DFT results

Q: What does DFT (PBEsol) give for BiGaO3 in Cm, No. 8?
A: The volume of the unit cell (Z = 2) is 129.0 Å³.

Q: What does PBE+U give for Ni2VTeO6 in R3, No. 146?
A: The volume of the unit cell (hexagonal axes, 30 atoms) is 334.2 Å³ and the volume per atom is 11.14 Å³.

Task: estimate the mBEEF result for V2O in P-3m1, No. 164.
Answer: volume of the unit cell 31.16 Å³ and number of atoms in the cell 3

Q: What does DFT (PBEsol) give for MgCdSe2 in Amm2, No. 38?
A: The volume of the unit cell (32 atoms) is 869.3 Å³.

Task: estimate the SevenNet-l3i5+D3(BJ) (machine-learned potential) result for Cd3Hg5O8 in P1, No. 1.
Answer: volume of the unit cell 241.7 Å³, number of formula units Z 1 and volume per atom 15.11 Å³

Q: What does r²SCAN+SOC give for Hf2PdAu3 in P4mm, No. 99?
A: The volume of the unit cell (Z = 1) is 106.9 Å³.

Task: estimate the DFT (PBEsol) result for Ca2AuBi in Fm-3m, No. 225.
Answer: volume of the unit cell (16 atoms) 419.6 Å³

Q: What does r²SCAN+rVV10 give for Bi4O4Se3 in Cm?
A: The volume of the unit cell (Z = 2) is 428.6 Å³.

Task: estimate the r2SCAN meta-GGA result for Cd3SbI3 in Pm, No. 6.
Answer: volume of the unit cell (Z = 1) 291.9 Å³ and volume per atom 41.70 Å³

Task: estimate the r2SCAN meta-GGA result for CSi9 in Imm2.
Answer: volume of the unit cell (Z = 2) 356.3 Å³ and volume per atom 17.81 Å³

Task: estimate the EAM (force field) result for Co4PtNi in P-6m2, No. 187.
Answer: volume of the unit cell 70.13 Å³ and number of formula units Z 1

Task: estimate the r²SCAN+D3(BJ) result for orthorhombic CuGeO3 (remark: not the ground state).
Answer: volume of the unit cell 117.4 Å³ and number of formula units Z 2